DFT results

Calculations on CoNiPdPt in I-4m2 with r²SCAN yield a shear modulus of 83.5 GPa, a Young's modulus (Y) of 221 GPa, a Poisson's ratio of 0.32, a density ρ of 13.2 g cm⁻³, a B of 206 GPa and a universal anisotropy factor A_U of 0.97.